Ir3AsS4 (space group C2), spin polarization neglected by DFT-r2SCAN -> volumetric mass density 10.00 g cm⁻³, atomisation energy per atom 5.01 eV/atom
BiLa2I2 (space group P-3m1) by vdW-DF-cx -> volumetric mass density 6.29 g cm⁻³, formation energy ΔEcp relative to the most competing phases 3 meV per atom, density of states at the Fermi level 0.41 per eV per atom
FeCs3Se3 (space group P-1) by r2SCAN+rVV10 -> volumetric mass density 4.44 g cm⁻³, atomisation energy per atom 3.36 eV/atom
Y2H3 (space group F-43m) by DFT-r2SCAN -> volumetric mass density 4.27 g cm⁻³, atomisation energy per atom 3.72 eV/atom, density of states at the Fermi level 0.306 per eV per atom
Rb2CuTaSe4 (space group Fddd) by r2SCAN+rVV10 -> volumetric mass density 5.02 g cm⁻³, atomisation energy per atom 4.23 eV/atom
ZrNiTe5 (space group Cmcm) by r2SCAN+rVV10 -> volumetric mass density 6.87 g cm⁻³, formation energy ΔEcp relative to the most competing phases 57 meV per atom, atomisation energy per atom 3.87 eV/atom, density of states at the Fermi level 0.39 per eV per atom
Zr3RbC2O2 (space group P63/mmc) by DFT-PBEsol -> volumetric mass density 6.18 g cm⁻³, density of states at the Fermi level 0.12 per eV per atom
GaB2F7 (space group P1) by r2SCAN+rVV10 -> volumetric mass density 2.82 g cm⁻³, formation energy ΔEcp relative to the most competing phases 16 meV per atom
RbO3 (space group P21) by DFT-r2SCAN -> volumetric mass density 3.15 g cm⁻³, formation energy ΔEcp relative to the most competing phases 48 meV per atom, atomisation energy per atom 2.98 eV/atom
TlLu2C (space group P63/mmc) by DFT-r2SCAN -> volumetric mass density 11.20 g cm⁻³, atomisation energy per atom 5.15 eV/atom, density of states at the Fermi level 0.379 per eV per atom
NiCoMg (space group P3m1) by DFT-r2SCAN -> volumetric mass density 6.04 g cm⁻³, formation energy ΔEcp relative to the most competing phases 33 meV per atom, atomisation energy per atom 3.76 eV/atom, density of states at the Fermi level 0.75 per eV per atom
VK2Br2F4 (space group I4/mmm) by DFT-r2SCAN -> volumetric mass density 3.02 g cm⁻³, formation energy ΔEcp relative to the most competing phases -14 meV per atom, atomisation energy per atom 4.05 eV/atom